## Zr3TiO8 (P-43m), at 7.5 GPa
r2SCAN+rVV10 results
hole mass (harmonic mean over directions): 2.271 m_e

## CaRb$_{2}$Se$_{2}$O$_{8}$ (R$\bar{3}$m, rhombohedral), -2.25% biaxial strain in (0001), no Poisson relaxation
GGA-PBEsol results
remark: doubtful
hole mass (harmonic mean over directions): 2.978 m_e

## NiCdF6 (R-3), +2% uniaxial strain along [0001], other dimensions held
GGA-PBEsol results
remark: doubtful
hole mass (harmonic mean over directions): 4.274 m_e

## Y2O2Te (P-3m1)
GGA-PBEsol results
hole mass (harmonic mean over directions): 0.350 m_e
shear modulus (Hill average): 61.46 GPa
Young's modulus (Hill average): 154.6 GPa
elastic constant C11: 175.7 GPa
elastic constant C12: 71.64 GPa

## AlGaInScS$_{6}$ (R3, rhombohedral)
r²SCAN results
hole mass (harmonic mean over directions): 0.528 m_e
shear modulus (Hill average): 31.98 GPa
Young's modulus (Hill average): 83.70 GPa
elastic constant C11: 131.8 GPa
elastic constant C12: 60.40 GPa

## monoclinic ZrO2 (P21/c), +2.25% shear strain between [100] and [010]
GGA-PBEsol results
remark: doubtful
hole mass (harmonic mean over directions): 2.768 m_e

## carbon dioxide-III (Cmce, orthorhombic)
TASK results
hole mass (harmonic mean over directions): 3.597 m_e

## Sc$_{2}$LaO$_{4}$I (P4/mmm, tetragonal)
DFT-LDA results
remark: doubtful: the cell isn't fully relaxed
hole mass (harmonic mean over directions): 0.523 m_e

## AlIrTiSr (F$\bar{4}$3m, cubic)
N12 results
hole mass (harmonic mean over directions): 0.498 m_e
shear modulus (Hill average): 19.34 GPa
Young's modulus (Hill average): 54.83 GPa
elastic constant C11: 163.6 GPa
elastic constant C12: 83.99 GPa

## VNbO$_{5}$ (P4/nmm, tetragonal)
GGA-PBEsol results
remark: doubtful
hole mass (harmonic mean over directions): 2.031 m_e

## SnHf$_{2}$SSe$_{5}$ (P3m1, trigonal), +1% isotropic strain within the (0001) plane
DFT-LDA results
hole mass (harmonic mean over directions): 0.259 m_e

## Mg$_{4}$Hg$_{3}$CdS$_{2}$Se$_{6}$ (Cm, monoclinic), uniaxially strained by +2% along [010]
r²SCAN results
hole mass (harmonic mean over directions): 0.276 m_e
energy relative to the unstrained cell: 1.421 meV/atom
uniaxial stress, positive in tension: 0.864 GPa

## In4TeSeS2 (P1)
rev-vdW-DF2 results
hole mass (harmonic mean over directions): 0.155 m_e
energy relative to the Cm order with 50% unlike pairs: -1.467 meV/atom

## Cs$_{2}$Sr$_{2}$PBi (P4mm, tetragonal)
r²SCAN results
remark: doubtful
hole mass (harmonic mean over directions): 0.926 m_e

## Cd$_{6}$MgO$_{7}$ (Imm2, orthorhombic)
r²SCAN results
hole mass (harmonic mean over directions): 0.333 m_e
highest zone-centre vibration of the computed cell: 545.3 cm⁻¹

## TiSi$_{3}$C$_{4}$ (P$\bar{4}$m2, tetragonal)
mBEEF results
hole mass (harmonic mean over directions): 0.642 m_e